CsNa2P (space group #59); HSE; calculated band gap: 0.93 eV
MgHfZn (space group P4/nmm), (100) surface, 9.6 Å film; BEEF-vdW; calculated band gap: 0.00 eV